| Compound | Space group | Functional | Result |
|---|---|---|---|
| ordered Sr₀.₂₅Ca₀.₇₅F₂ | Pm-3m | r²SCAN shifted to the HSE06 gap | onset of direct absorption at 10 per μm 10.00 eV; direct absorption at 589 nm 0.00 per μm; efficiency of an ideal solar cell 0.5 μm thick by direct absorption 0.0 % |
| Cs₂RbRhF₆ | Fm-3m | r²SCAN shifted to the HSE06 gap | onset of direct absorption at 10 per μm 8.07 eV; direct absorption at 589 nm 0.00 per μm; efficiency of an ideal solar cell 0.5 μm thick by direct absorption 0.0 % |
| BaSrZnWO6 | F-43m | r²SCAN shifted to the HSE06 gap | onset of direct absorption at 10 per μm 4.78 eV; direct absorption at 589 nm 0.00 per μm; efficiency of an ideal solar cell 0.5 μm thick by direct absorption 0.0 % |
| KSrTbWO6 | F-43m | r²SCAN shifted to the HSE06 gap | onset of direct absorption at 10 per μm 4.56 eV; direct absorption at 589 nm 0.00 per μm; efficiency of an ideal solar cell 0.5 μm thick by direct absorption 0.0 % |
| Ca₆Rh₅O₁₅ | R32 | r²SCAN shifted to the HSE06 gap | onset of direct absorption at 10 per μm 1.77 eV; efficiency of an ideal solar cell 0.5 μm thick by direct absorption 30.6 % |
| Cs2KScBr6 | Fm-3m | r²SCAN+rVV10 shifted to the HSE06 gap | onset of direct absorption at 10 per μm 5.06 eV; direct absorption at 589 nm 0.00 per μm; efficiency of an ideal solar cell 0.5 μm thick by direct absorption 0.0 % |
| Cs₃NaOs₂O₉ | P6₃/mmc | r²SCAN shifted to the HSE06 gap | onset of direct absorption at 10 per μm 0.99 eV; efficiency of an ideal solar cell 0.5 μm thick by direct absorption 22.2 % |
| La(SeO3)2 | P21/c | r²SCAN shifted to the HSE06 gap | onset of direct absorption at 10 per μm 1.59 eV; efficiency of an ideal solar cell 0.5 μm thick by direct absorption 30.0 % |
| NaTl₂RhF₆ | Fm-3m | r²SCAN shifted to the HSE06 gap | onset of direct absorption at 10 per μm 6.98 eV; direct absorption at 589 nm 0.00 per μm; efficiency of an ideal solar cell 0.5 μm thick by direct absorption 0.0 % |
| Rb₂B₁₂H₁₂ | Fm-3 | r²SCAN shifted to the HSE06 gap | onset of direct absorption at 10 per μm 7.64 eV; direct absorption at 589 nm 0.00 per μm; efficiency of an ideal solar cell 0.5 μm thick by direct absorption 0.0 % |
| K2CaNiF6 | Fm-3m | r²SCAN+U shifted to the HSE06 gap | onset of direct absorption at 10 per μm 7.01 eV; direct absorption at 589 nm 0.00 per μm; efficiency of an ideal solar cell 0.5 μm thick by direct absorption 0.0 % |
| Ra2ScPuO6 | Fm-3m | r²SCAN shifted to the HSE06 gap | onset of direct absorption at 10 per μm 4.00 eV; direct absorption at 589 nm 0.00 per μm; efficiency of an ideal solar cell 0.5 μm thick by direct absorption 2.9 % |